Calculated properties

Within r2SCAN shifted to the HSE06 gap, Cs2NbF7 (space group C2/c, no. 15) is found to have a refractive index at long wavelengths of 1.55, an electronic permittivity of 2.39, a refractive index at 589 nm of 1.56, a birefringence at long wavelengths of 0.031, a birefringence at 589 nm of 0.032 and a Abbe number of 67.

Within r2SCAN+rVV10 shifted to the HSE06 gap, C9H8N4 (space group P21, no. 4) is found to have a refractive index at long wavelengths of 2.04, an electronic permittivity of 4.16, a refractive index at 589 nm of 2.27, a birefringence at long wavelengths of 0.347, a birefringence at 589 nm of 0.593 and a Abbe number of 4.0.

LiCd2GaO4 (space group I-4, no. 82) was studied in r2SCAN shifted to the HSE06 gap, where its refractive index at long wavelengths equals 1.94, its electronic permittivity equals 3.77, its refractive index at 589 nm equals 2.05, its birefringence at long wavelengths equals 0.020, its birefringence at 589 nm equals 0.012 and its onset of direct absorption at 1 per μm equals 2.58 eV.

CoTi2O2(PO4)2 (space group P21/c, no. 14) was studied in r2SCAN+U shifted to the HSE06 gap, where its refractive index at long wavelengths equals 1.93, its electronic permittivity equals 3.71, its refractive index at 589 nm equals 1.98, its birefringence at long wavelengths equals 0.196, its birefringence at 589 nm equals 0.226 and its Abbe number equals 24.

Within r2SCAN+rVV10 shifted to the HSE06 gap, CuClF10 (space group P21/c, no. 14) is found to have a refractive index at long wavelengths of 1.93, an electronic permittivity of 3.72, a birefringence at long wavelengths of 0.141, a birefringence at 589 nm of 0.257, an onset of direct absorption at 1 per μm of 1.90 eV and a calculated onset above band gap of 0.08 eV.

Within r2SCAN shifted to the HSE06 gap, Sr2Ag3US6 (space group C2/m, no. 12) is found to have a refractive index at long wavelengths of 2.54, an electronic permittivity of 6.44, a refractive index at 589 nm of 3.08, a birefringence at long wavelengths of 0.161, a birefringence at 589 nm of 0.504 and an onset of direct absorption at 1 per μm of 2.04 eV.

Within r2SCAN+rVV10 shifted to the HSE06 gap, Ca6Bi3As (space group P21/c, no. 14) is found to have a refractive index at long wavelengths of 3.10, an electronic permittivity of 9.62, a refractive index at 589 nm of 3.98, a birefringence at long wavelengths of 0.082, a birefringence at 589 nm of 0.291 and an onset of direct absorption at 1 per μm of 1.25 eV.

Within r2SCAN+rVV10 shifted to the HSE06 gap, RbPu2Br7 (space group Cmmm, no. 65) is found to have a refractive index at long wavelengths of 1.79, an electronic permittivity of 3.21, a refractive index at 589 nm of 1.83, a birefringence at long wavelengths of 0.051, a birefringence at 589 nm of 0.070 and a Abbe number of 23.

Ni3(AsO4)2 (space group P-1) was studied in r2SCAN+U shifted to the HSE06 gap, where its refractive index at long wavelengths equals 1.94, its electronic permittivity equals 3.75, its refractive index at 589 nm equals 1.97, its birefringence at long wavelengths equals 0.091, its birefringence at 589 nm equals 0.092 and its Abbe number equals 34.

C5H9N2O8Tm (space group C2221, no. 20) was studied in r2SCAN+rVV10 shifted to the HSE06 gap, where its refractive index at long wavelengths equals 1.60, its electronic permittivity equals 2.54, its refractive index at 589 nm equals 1.61, its birefringence at long wavelengths equals 0.059, its birefringence at 589 nm equals 0.060 and its Abbe number equals 51.

Cs3HF2 (space group I4/mmm, no. 139) was studied in r2SCAN+rVV10 shifted to the HSE06 gap, where its refractive index at long wavelengths equals 1.61, its electronic permittivity equals 2.60, its refractive index at 589 nm equals 1.64, its birefringence at long wavelengths equals 0.010, its birefringence at 589 nm equals 0.014 and its Abbe number equals 32.

PbCrSbO6 (space group P-31c) was studied in r2SCAN+U shifted to the HSE06 gap, where its refractive index at long wavelengths equals 2.32, its electronic permittivity equals 5.38, its refractive index at 589 nm equals 2.51, its birefringence at long wavelengths equals 0.090, its birefringence at 589 nm equals 0.016 and its onset of direct absorption at 1 per μm equals 1.60 eV.

BaZnCl4 (space group Pbcn, no. 60) was studied in r2SCAN+rVV10 shifted to the HSE06 gap, where its refractive index at long wavelengths equals 1.73, its electronic permittivity equals 2.99, its refractive index at 589 nm equals 1.75, its birefringence at long wavelengths equals 0.010, its birefringence at 589 nm equals 0.010 and its Abbe number equals 45.

Ag3Mg2SbO6 (space group P3112, no. 151) was studied in r2SCAN shifted to the HSE06 gap, where its refractive index at long wavelengths equals 2.14, its electronic permittivity equals 4.58, its refractive index at 589 nm equals 2.23, its birefringence at long wavelengths equals 0.076, its birefringence at 589 nm equals 0.106 and its onset of direct absorption at 1 per μm equals 3.79 eV.

Ag2CoScF7 (space group Imma) was studied in r2SCAN+U shifted to the HSE06 gap, where its refractive index at long wavelengths equals 1.60, its electronic permittivity equals 2.58, its refractive index at 589 nm equals 1.62, its birefringence at long wavelengths equals 0.014, its birefringence at 589 nm equals 0.014 and its Abbe number equals 47.

Within r2SCAN+U+rVV10 shifted to the HSE06 gap, NiTcI6 (space group P-31m, no. 162) is found to have a refractive index at long wavelengths of 2.68, an electronic permittivity of 7.20, a refractive index at 589 nm of 3.92, a birefringence at long wavelengths of 0.229, a birefringence at 589 nm of 1.094 and an onset of direct absorption at 1 per μm of 1.85 eV.

Within r2SCAN+rVV10 shifted to the HSE06 gap, KOsCl2F6 (space group Pmmn) is found to have a refractive index at long wavelengths of 1.51, an electronic permittivity of 2.29, a refractive index at 589 nm of 1.53, a birefringence at long wavelengths of 0.104, a birefringence at 589 nm of 0.109 and a Abbe number of 42.

Within r2SCAN+rVV10 shifted to the HSE06 gap, CaGe2Br6 (space group C2/m, no. 12) is found to have a refractive index at long wavelengths of 2.21, an electronic permittivity of 4.91, a refractive index at 589 nm of 2.33, a birefringence at long wavelengths of 0.090, a birefringence at 589 nm of 0.109 and a Abbe number of 14.

Mg2SiO4 (space group P-3m1, no. 164) was studied in r2SCAN shifted to the HSE06 gap, where its refractive index at long wavelengths equals 1.63, its electronic permittivity equals 2.64, its refractive index at 589 nm equals 1.64, its birefringence at long wavelengths equals 0.016, its birefringence at 589 nm equals 0.016 and its Abbe number equals 77. When Mg2SiO4 (forsterite, Pnma) is measured, the size of the birefringence is 0.035 (at 589 nm). When Mg2SiO4 (olivine) is measured, the refractive index is 1.651 (at 589 nm, mean index).

Li3AgSe2 (space group Ibam, no. 72) was studied in r2SCAN shifted to the HSE06 gap, where its refractive index at long wavelengths equals 2.24, its electronic permittivity equals 5.03, its refractive index at 589 nm equals 2.37, its birefringence at long wavelengths equals 0.041, its birefringence at 589 nm equals 0.032 and its Abbe number equals 13.

ScHO (space group F-43m, no. 216) was studied in r2SCAN shifted to the HSE06 gap, where its refractive index at long wavelengths equals 2.20, its electronic permittivity equals 4.82, its refractive index at 589 nm equals 2.27, its Abbe number equals 23, its onset of direct absorption at 1 per μm equals 4.99 eV and its calculated onset above band gap equals 0.67 eV.

K3Yb(BO3)2 (space group Pnnm, no. 58) was studied in r2SCAN shifted to the HSE06 gap, where its refractive index at long wavelengths equals 1.58, its electronic permittivity equals 2.49, its refractive index at 589 nm equals 1.59, its birefringence at long wavelengths equals 0.038, its birefringence at 589 nm equals 0.041 and its Abbe number equals 65.

Li5AlO4 (space group Pbca, no. 61) was studied in r2SCAN shifted to the HSE06 gap, where its refractive index at long wavelengths equals 1.60, its electronic permittivity equals 2.56, its refractive index at 589 nm equals 1.62, its birefringence at long wavelengths equals 0.007, its birefringence at 589 nm equals 0.007 and its Abbe number equals 56.

Within r2SCAN+rVV10 shifted to the HSE06 gap, C12H14Cl2N2OS (space group P-1, no. 2) is found to have a refractive index at long wavelengths of 1.77, an electronic permittivity of 3.14, a refractive index at 589 nm of 1.82, a birefringence at long wavelengths of 0.252, a birefringence at 589 nm of 0.286 and a Abbe number of 20.